formula  symmetry  functional  result
Al$_4$CuNiPt$_2$  No. 38  r²SCAN  unit cell volume 214.3 Å³; number of atoms in the cell 16
ordered Sn$_{0.5}$Ge$_{0.5}$HfO$_4$  No. 3  GGA-PBEsol  unit cell volume 134.7 Å³; number of atoms in the cell 12
VCu$_2$Br$_5$  No. 87  r²SCAN  unit cell volume (Z = 2) 384.3 Å³
trimanganese silicide  No. 221  r²SCAN  unit cell volume 49.20 Å³; number of formula units Z 1
Zr2O  P42/mnm  r2SCAN+D3(BJ)-ATM  unit cell volume (Z = 2) 95.42 Å³
FeMgGe  No. 129  r²SCAN  unit cell volume 96.12 Å³; number of atoms in the cell 6
Pd$_3$Nb$_4$  No. 191  r2SCAN+D3(BJ)-ATM  unit cell volume (Z = 1) 115.6 Å³; volume per atom 16.52 Å³
ZnGeSiO$_5$  No. 13  r2SCAN+rVV10  unit cell volume (32 atoms) 469.1 Å³; volume per atom 14.66 Å³
BaMnCl5  Pmmm  r2SCAN+U  unit cell volume 239.8 Å³; number of atoms in the cell 7
β-bismuth(III) oxide  -  MACE-MPA-0 (machine-learned potential)  unit cell volume (20 atoms) 379.3 Å³
NdTiTaO6  Pna21  r2SCANh  unit cell volume (Z = 4) 438.8 Å³
zinc-blende CdS  F-43m  HSE06+D3  unit cell volume (8 atoms) 196.2 Å³